Calculated properties

Task: estimate the r2SCAN meta-GGA result for Sr2Rh2Ge (C2/c).
Answer: ⟨V_Bader⟩(Sr) 19.4 Å3, ⟨V_Bader⟩(Rh) 26.3 Å3 and ⟨V_Bader⟩(Ge) 22.7 Å3

Task: estimate the r2SCAN meta-GGA result for In3Ga4Ge2 (P-62m).
Answer: ⟨V_Bader⟩(In) 22.8 Å3, ⟨V_Bader⟩(Ga) 19.3 Å3 and ⟨V_Bader⟩(Ge) 22.8 Å3

Task: estimate the r2SCAN meta-GGA result for W2Rh3B5 (Imm2).
Answer: ⟨V_Bader⟩(W) 12.4 Å3, ⟨V_Bader⟩(Rh) 15.0 Å3 and ⟨V_Bader⟩(B) 7.1 Å3

Q: What does r2SCAN meta-GGA give for Sr3Ca7Pd4 (C2/m)?
A: The ⟨V_Bader⟩(Sr) is 25.3 Å3, the ⟨V_Bader⟩(Ca) is 22.0 Å3 and the ⟨V_Bader⟩(Pd) is 52.6 Å3.